perovskite KMgF3 in Pm-3m by optB88-vdW -> cell volume (5 atoms) 63.85 Å³, volume per atom 12.77 Å³